First-principles data

## HoScS$_3$ (holmium scandium sulfide) [Pnma, no. 62], temperature: 300 K
DFT-r2SCAN results
frequency ω at which the normalized cumulative κ$_L$ reaches 50%: 50 cm⁻¹
frequency ω at which the normalized cumulative κ$_L$ reaches 90%: 236 cm⁻¹

## Al$_2$Rb$_2$Sb$_2$O$_7$ [P-3m1, no. 164], temperature: 600 K
DFT-r2SCAN results
frequency ω at which the normalized cumulative κ$_L$ reaches 50%: 54 cm⁻¹
frequency ω at which the normalized cumulative κ$_L$ reaches 90%: 202 cm⁻¹

## CsMnP (cesium manganese phosphide) [P4/nmm, no. 129], temperature: 600 K
r2SCAN+rVV10 results
frequency ω at which the normalized cumulative κ$_L$ reaches 50%: 42 cm⁻¹
frequency ω at which the normalized cumulative κ$_L$ reaches 90%: 154 cm⁻¹

## Ti$_3$Ni$_4$Bi$_4$ intermetallic [I-42m, no. 121], temperature: 600 K
DFT-r2SCAN results
frequency ω at which the normalized cumulative κ$_L$ reaches 50%: 44 cm⁻¹
frequency ω at which the normalized cumulative κ$_L$ reaches 90%: 88 cm⁻¹